Sr4Pd2Zn (space group Cm) by r2SCAN -> formation enthalpy -0.4 eV per atom
KRb2Cu3As2 (space group R-3m) by HSE06 -> formation enthalpy -0.4 eV per atom
ordered Ta0.5Nb0.5Al3 (space group P4/mmm), 1 + 1 superlattice by PBEsol -> formation enthalpy -0.4 eV per atom
ordered YAs0.5Sb0.5 (space group P4/mmm) by r²SCAN+rVV10 (remark: doubtful: it includes the strain energy of another functional's geometry) -> formation enthalpy -1.6 eV per atom